Within vdW-DF3-opt1, BVO₄ (I4̄) is found to have a cell volume of 162.8 Å³ and a number of formula units Z of 2.
SnCSi6 (R3m) was studied in PBE, where its unit cell volume (hexagonal axes, Z = 3) equals 458.8 Å³.
LaRuGe (P4/nmm) was studied in PBEsol, where its unit cell volume (Z = 2) equals 128.4 Å³ and its volume per atom equals 21.41 Å³.
RbHfON (P4/nmm) was studied in r2SCAN+rVV10, where its cell volume V equals 142.7 Å³, its number of formula units Z equals 2 and its volume per atom equals 17.84 Å³.
Sc3In2GaN6 (Amm2) was studied in r2SCAN, where its conventional cell volume equals 277.4 Å³, its number of atoms in the cell equals 24 and its volume per atom equals 11.56 Å³.
TaPt₈ (I4/mmm) was studied in GFN1-xTB (tight binding), where its unit cell volume equals 298.9 Å³ and its number of atoms in the cell equals 18.
Within r2SCAN, Zr₄NiGa (P4/mcc) is found to have a conventional cell volume (12 atoms) of 233.0 Å³.
CsLiBr2 (P4/nmm) was studied in r2SCAN+rVV10, where its volume of the conventional unit cell equals 258.3 Å³ and its number of formula units Z equals 2.
Y2NiPtO6 (P21/c) was studied in r2SCAN+U, where its unit cell volume equals 228.8 Å³ and its number of formula units Z equals 2.
Within r2SCAN, InGaAlAs₃ (P6₃mc) is found to have a cell volume V (Z = 2) of 295.8 Å³.
Within PBEsol, CuInTe₂ (R3m) is found to have a unit cell volume (hexagonal axes) of 352.0 Å³ and a number of atoms in the cell of 12.
Al₂LaCu (F4̄3m) was studied in LDA, where its conventional cell volume equals 302.0 Å³ and its number of atoms in the cell equals 16.